Calculated properties

Compound	Space group	Functional	Result
PbSn2S3	P-3m1	optPBE-vdW	conventional cell volume (Z = 1) 156.9 Å³
DyPtIn intermetallic	P-62m	r2SCAN	conventional cell volume 193.4 Å³; number of atoms in the cell 9; volume per atom 21.49 Å³